Simulation summary

BiSbSeTe<sub>2</sub> (R3m, rhombohedral) | r2SCAN+rVV10 | calculated minimum direct band gap: 0.278 eV
Ta<sub>2</sub>PdSe<sub>6</sub> (C2/m, monoclinic), Cl<sub>Se</sub> center (site 3 of 3), substitution level 1/30 | optB88-vdW (remark: doubtful: it includes the strain energy of another functional's geometry) | ΔE<sub>sub</sub>: -0.80 eV
Sc<sub>5</sub>GeTe<sub>4</sub> (I4/m, tetragonal) | r2SCAN | 3d orbital population per Sc atom (occupied states): 1.9 | normalized first moment of the occupied Sc 3d projected density of states about E<sub>F</sub>: -2.71 eV | 4s orbital population per Ge atom (occupied states): 1.4 | normalized first moment of the occupied Ge 4s projected density of states about E<sub>F</sub>: -8.89 eV | 4p orbital population per Ge atom (occupied states): 3.5 | normalized first moment of the occupied Ge 4p projected density of states about E<sub>F</sub>: -2.37 eV
TlZnOF<sub>3</sub> (Pmn2<sub>1</sub>, orthorhombic) | r2SCAN+rVV10 | bulk modulus B: 82 GPa
SrLa<sub>2</sub>Te<sub>4</sub> (I-42d, tetragonal) | QSGW with the vertex | fundamental gap from vertex-corrected quasiparticle self-consistent GW: 2.20 eV | lowest direct QP bandgap (QSGW incl. vertex correction): 2.22 eV
MgCoSn (P4/nmm, tetragonal) | r2SCAN | electric field gradient V<sub>zz</sub> at Mg: -0.15 ×10²¹ V/m² | electric field gradient asymmetry η at the magnesium nucleus: 0.08 | magnitude of C<sub>Q</sub>(Mg): 0.723 MHz | max. NQR freq. (Mg): 0.217 MHz | electric field gradient V<sub>zz</sub> at Co: 2.24 ×10²¹ V/m² | electric field gradient asymmetry η at the cobalt nucleus: 0.23
Er<sub>4</sub>Sb<sub>3</sub> (I-43d, cubic) | r2SCAN | unscreened plasma energy ħω_pl: 2.4 eV | v<sub>F</sub>,rms: 0.25 ×10⁶ m/s | density of states at the Fermi level for both spins: 0.93 per eV per atom | electron–phonon coupling constant λ: 0.56 | λ<sub>tr</sub>: 0.59 | phonon energy at 50% of the integrated transport EPC strength λ<sub>tr</sub>: 9.5 meV
CaIrSn (P-62m) | r2SCAN | average Bader volume of Ca: 13.0 Å3 | average Bader volume of Ir: 28.9 Å3 | average Bader volume of Sn: 22.2 Å3
NaBaFe2F9 (P21/c) | r2SCAN+U | bulk modulus B: 53 GPa
Pd<sub>3</sub>Pt<sub>2</sub>Sb<sub>2</sub> (C2/m, monoclinic) | r2SCAN | bare Drude plasma energy: 4.93 eV | minimum unscreened plasma energy over polarizations: 3.98 eV | lowest plasmon energy ħω_pl: 13.98 eV | plasmonic quality factor −ε<sub>1</sub>/ε<sub>2</sub> at 633 nm: 0.23 | solar absorptance of an opaque sample: 39 % | visible light transmission (VLT) through a 10 nm film: 26 %
Zr<sub>4</sub>GaGe<sub>7</sub> (I-4m2, tetragonal) | r2SCAN | mean imaginary dielectric constant ε₂ due to interband transitions at wavelengths of 800 to 2500 nm: 35
Li<sub>2</sub>PuF<sub>6</sub> (P-31m, trigonal) | r2SCAN shifted to the HSE06 gap | optical absorption edge at 1 μm⁻¹ (direct transitions only): 3.88 eV | calculated offset of the absorption onset above the band gap: 0.07 eV | optical absorption edge at 10 μm⁻¹ (direct transitions only): 7.03 eV | direct absorption coefficient at 589 nm: 0.00 per μm | maximum theoretical PV efficiency for a 0.5-micrometer-thick absorber (direct absorption only): 0.1 %
PbAt<sub>2</sub> (R-3m, rhombohedral) | r2SCAN+rVV10 | exfoliation energy (E<sub>exf</sub>): 13.0 meV Å⁻² | exfoliation energy: 80 meV/atom | E<sub>exf</sub> (lower-energy stacking): 13.4 meV Å⁻²
TiC(100) (Fm-3m)/MoS<sub>2</sub>(0001) (P6<sub>3</sub>/mmc) stack | r2SCAN+rVV10 (remark: this method failed a lab check: work of separation) | work of separation: 0.51 J m⁻²
GaAsO4 (I41md) | r2SCAN | in-plane (ab) electron effective mass: 0.28 m₀ | electron effective mass along c: 0.26 m₀
ScRh<sub>4</sub>Ge<sub>6</sub> (I-42m, tetragonal) | r2SCAN | electronic density of states at the Fermi level N(E<sub>F</sub>): 0.41 per eV per atom
AuNiO<sub>2</sub> (R-3m, rhombohedral) | SevenNet-0 (machine-learned potential) (remark: without LO-TO splitting) | highest phonon wavenumber at q = 0 (without LO–TO splitting): 524 cm^-1
Fe<sub>4</sub>Rh<sub>3</sub>Pd<sub>2</sub> (C2/m, monoclinic) | r2SCAN with spin–orbit coupling | magnetization due to electron spin: 1.55 T
La2Al2Ge3 (C2/m) | r2SCAN | shear modulus μ: 38 GPa | Young's modulus: 97 GPa
Sr<sub>2</sub>ZnMoO<sub>6</sub> (I4/m, tetragonal), V<sub>O</sub> center, Wyckoff site 8h, x = 0.22, y = 0.3, z = 0 | r2SCAN with HSE06 band edges (remark: further charges may be stable) | ZPL energy for hole capture by the +1 charge state: 2.75 eV | reorganisation energy λ for hole capture by a centre of charge +1: 0.88 eV | average vibrational quantum for hole capture by a center of charge +1: 69 meV | classical nonradiative hole-trapping barrier (defect charge +1 before capture): 1.00 eV | E<sub>em</sub> (radiative h⁺ capture, initial charge +1): 1.87 eV | emission FWHM at 300 K for hole capture in charge state +1: 0.62 eV
platinum disulfide (R-3m, rhombohedral), As<sub>S</sub> center, Δμ at the growth limit of lowest defect ΔH<sub>f</sub> | r2SCAN+rVV10 with HSE06 band edges | E<sub>f</sub>(q = -1, E<sub>F</sub> = E<sub>VBM</sub>): 2.03 eV
Cd<sub>2</sub>HgZnS<sub>4</sub> (P3m1, trigonal) | PBEsol (remark: doubtful) | average high-frequency dielectric constant: 7.407 | mean κ<sub>lat</sub> (T = 300 K): 2.708 W m⁻¹ K⁻¹ | phonon thermal conductivity perpendicular to the c-axis at 300 K: 3.222 W m⁻¹ K⁻¹ | κ<sub>L</sub> along the c axis at 300 K: 1.679 W m⁻¹ K⁻¹ | isotopically pure lattice thermal conductivity κ<sub>pure</sub> at 300 K, averaged over x, y and z: 2.763 W m⁻¹ K⁻¹ | isotropically averaged refractive index n(λ → ∞): 2.722
Hf2ZrTe3S2Se (Cm) | LDA | density of electronic states g(E) within roughly 0.4 eV on either side of the Fermi level: 0.226 states/eV per atom
Hf<sub>3</sub>Zr<sub>3</sub>FeAl<sub>2</sub> (P-62m, hexagonal) | r2SCAN | average Fe spin magnetic moment within the atomic sphere: 1.34 μ_B
Cd2BeBr6 (C2/c) | r2SCAN+rVV10 | ΔE<sub>hull</sub>: 65 meV/atom | E<sub>coh</sub> per atom: 2.73 eV per atom | ρ: 4.46 g cm⁻³
iron mononitride (P6<sub>3</sub>mc, hexagonal) | r2SCAN | ρ: 5.24 g cm⁻³ | energy above the convex hull of competing phases: 27 meV/atom | E<sub>coh</sub> per atom: 4.85 eV per atom
Sr<sub>3</sub>GaO (Imma, orthorhombic), (010)-oriented surface | RPBE | DFT (RPBE) adsorption energy for N*: -0.86 eV
2H-barium nickelate | r2SCAN+U | bulk modulus B: 99 GPa
ScPd14Te (P4/mmm) | r2SCAN | smallest palladium–palladium separation d<sub>min</sub>: 2.78 angstrom | nearest-neighbour Sc–Pd distance: 2.79 angstrom | nearest-neighbour Pd–Te distance: 2.80 angstrom
Fe<sub>2</sub>GaSi (Fm-3m, cubic), double counting: fixed, bands: r2scan, kelvin: 600 | r2SCAN+DMFT at 600 K with a fixed double counting | spectral weight on magnetic ions normalised to the total at the poorer edge of the DMFT energy gap, assigned 0 if there is no gap or a broad band sets it: 0.00 %
Cu2NiSiS4 (Fmm2) | r2SCAN | single-crystal elastic constant C44: 38.4 GPa | single-crystal elastic constant C55: 56.2 GPa | single-crystal elastic constant C66: 20.5 GPa
TiTaZn<sub>2</sub> (P4/mmm, tetragonal) | r2SCAN | mean imaginary dielectric constant ε₂ due to interband transitions at wavelengths of 800 to 2500 nm: 24